Hf2ZrInC (P4/mmm) by r²SCAN → E_hull 94 meV atom⁻¹, E_coh per atom 6.26 eV/atom, DOS at EF 0.46 per eV per atom, band value of the electronic specific heat coefficient 5.45 mJ/(mol K²), mass density 10.32 g/cm3, formation energy per atom including spin-orbit coupling -0.581 eV/atom
rhombohedral Mn4SnS8 (R-3m) by r²SCAN → E_hull 66 meV atom⁻¹, E_coh per atom 3.82 eV/atom, DOS at EF 0.45 per eV per atom, band value of the electronic specific heat coefficient 13.8 mJ/(mol K²), mass density 3.69 g/cm3, formation energy per atom including spin-orbit coupling -0.752 eV/atom
cubic RuPt7 (Fm-3m) by r²SCAN → E_hull 35 meV atom⁻¹, E_coh per atom 5.73 eV/atom, DOS at EF 1.49 per eV per atom, band value of the electronic specific heat coefficient 28.00 mJ/(mol K²), mass density 20.06 g/cm3, formation energy per atom including spin-orbit coupling 0.029 eV/atom
monoclinic CrRhIr3 (Cm) by r²SCAN → E_hull 66 meV atom⁻¹, E_coh per atom 6.19 eV/atom, DOS at EF 0.83 per eV per atom, band value of the electronic specific heat coefficient 9.80 mJ/(mol K²), mass density 17.54 g/cm3, formation energy per atom including spin-orbit coupling -0.139 eV/atom
orthorhombic La2Ag2In3 (Cmcm) by r²SCAN → E_hull 68 meV atom⁻¹, E_coh per atom 3.45 eV/atom, DOS at EF 0.87 per eV per atom, band value of the electronic specific heat coefficient 14.42 mJ/(mol K²), mass density 7.47 g/cm3
hexagonal MnPdAs (P-62m) by r²SCAN → E_hull 30 meV atom⁻¹, E_coh per atom 3.83 eV/atom, DOS at EF 0.29 per eV per atom, band value of the electronic specific heat coefficient 2.07 mJ/(mol K²), mass density 8.10 g/cm3
trigonal BiSn4Te7 (P-3m1) by r2SCAN+rVV10 → E_hull 9 meV atom⁻¹, E_coh per atom 3.07 eV/atom, DOS at EF 0.37 per eV per atom, band value of the electronic specific heat coefficient 10.6 mJ/(mol K²), mass density 6.73 g/cm3, formation energy per atom including spin-orbit coupling -0.226 eV/atom
rhombohedral Fe4Co8AlSi3 (R-3m) by r²SCAN → E_hull 0.0 meV atom⁻¹, E_coh per atom 5.05 eV/atom, DOS at EF 0.15 per eV per atom, band value of the electronic specific heat coefficient 5.8 mJ/(mol K²), mass density 7.57 g/cm3
rhombohedral V6Rh12Zn (R-3) by r²SCAN → E_hull 86 meV atom⁻¹, E_coh per atom 5.35 eV/atom, DOS at EF 0.82 per eV per atom, band value of the electronic specific heat coefficient 36.5 mJ/(mol K²), mass density 10.34 g/cm3
MgCu3Au4 (Pmma) by r²SCAN → E_hull 32 meV atom⁻¹, E_coh per atom 3.58 eV/atom, DOS at EF 0.29 per eV per atom, band value of the electronic specific heat coefficient 5.52 mJ/(mol K²), mass density 13.74 g/cm3, formation energy per atom including spin-orbit coupling -0.203 eV/atom
monoclinic Y6CTe3Se2 (C2/m) by r2SCAN+rVV10 → E_hull 3 meV atom⁻¹, E_coh per atom 5.52 eV/atom, DOS at EF 0.40 per eV per atom, band value of the electronic specific heat coefficient 11.4 mJ/(mol K²), mass density 6.01 g/cm3, formation energy per atom including spin-orbit coupling -1.620 eV/atom
tetragonal Ti2TaRu5B2 (P4/mbm) by r²SCAN → E_hull 40 meV atom⁻¹, E_coh per atom 6.75 eV/atom, DOS at EF 0.38 per eV per atom, band value of the electronic specific heat coefficient 8.9 mJ/(mol K²), mass density 10.26 g/cm3, formation energy per atom including spin-orbit coupling -0.637 eV/atom
orthorhombic Sc2NiSi (Amm2) by r²SCAN → E_hull 55 meV atom⁻¹, E_coh per atom 5.03 eV/atom, DOS at EF 0.52 per eV per atom, band value of the electronic specific heat coefficient 4.92 mJ/(mol K²), mass density 4.20 g/cm3
Au2ZnBi (P21/m) by r²SCAN → E_hull 47 meV atom⁻¹, E_coh per atom 2.74 eV/atom, DOS at EF 0.33 per eV per atom, band value of the electronic specific heat coefficient 3.12 mJ/(mol K²), mass density 13.61 g/cm3, formation energy per atom including spin-orbit coupling -0.058 eV/atom
orthorhombic ordered Hf0.5Zr0.5Au3 (Pmm2) by r²SCAN → E_hull 0.0 meV atom⁻¹, E_coh per atom 4.60 eV/atom, DOS at EF 0.46 per eV per atom, band value of the electronic specific heat coefficient 4.32 mJ/(mol K²), mass density 16.64 g/cm3, formation energy per atom including spin-orbit coupling -0.553 eV/atom
Sr5Zn2Bi5 (C2/m) by r2SCAN+rVV10 → E_hull 90 meV atom⁻¹, E_coh per atom 2.95 eV/atom, DOS at EF 0.28 per eV per atom, band value of the electronic specific heat coefficient 7.8 mJ/(mol K²), mass density 6.81 g/cm3, formation energy per atom including spin-orbit coupling -0.780 eV/atom
cubic GdCu4Tl (F-43m) by r²SCAN → E_hull 8 meV atom⁻¹, E_coh per atom 3.78 eV/atom, DOS at EF 0.01 per eV per atom, band value of the electronic specific heat coefficient 0.12 mJ/(mol K²), mass density 10.77 g/cm3
CaSc2Zn9 (R-3m) by r²SCAN → E_hull 0.0 meV atom⁻¹, E_coh per atom 2.29 eV/atom, DOS at EF 0.51 per eV per atom, band value of the electronic specific heat coefficient 14.5 mJ/(mol K²), mass density 5.94 g/cm3
orthorhombic Sc4GeSiN (Cmcm) by r²SCAN → E_hull 83 meV atom⁻¹, E_coh per atom 5.37 eV/atom, DOS at EF 0.70 per eV per atom, band value of the electronic specific heat coefficient 11.48 mJ/(mol K²), mass density 3.85 g/cm3
hexagonal V5Si3B (P63/mcm) by r²SCAN → E_hull 1 meV atom⁻¹, E_coh per atom 5.52 eV/atom, DOS at EF 0.56 per eV per atom, band value of the electronic specific heat coefficient 11.97 mJ/(mol K²), mass density 5.43 g/cm3
tetragonal Cs4Ag3F10 (I4/mmm) by r²SCAN → E_hull 12 meV atom⁻¹, E_coh per atom 3.36 eV/atom, DOS at EF 0.23 per eV per atom, band value of the electronic specific heat coefficient 9.2 mJ/(mol K²), mass density 5.46 g/cm3
triclinic Ti3VW (P-1) by r²SCAN → E_hull 65 meV atom⁻¹, E_coh per atom 5.31 eV/atom, DOS at EF 1.00 per eV per atom, band value of the electronic specific heat coefficient 11.80 mJ/(mol K²), mass density 7.77 g/cm3, formation energy per atom including spin-orbit coupling 0.038 eV/atom
Pt4Si (I4/m) by r²SCAN → E_hull 114 meV atom⁻¹, E_coh per atom 5.85 eV/atom, DOS at EF 0.47 per eV per atom, band value of the electronic specific heat coefficient 5.60 mJ/(mol K²), mass density 18.1 g/cm3, formation energy per atom including spin-orbit coupling -0.334 eV/atom
rhombohedral Ba6RhAu2S (R3) by r²SCAN → E_hull 88 meV atom⁻¹, E_coh per atom 3.55 eV/atom, DOS at EF 0.73 per eV per atom, band value of the electronic specific heat coefficient 17.1 mJ/(mol K²), mass density 5.45 g/cm3, formation energy per atom including spin-orbit coupling -0.802 eV/atom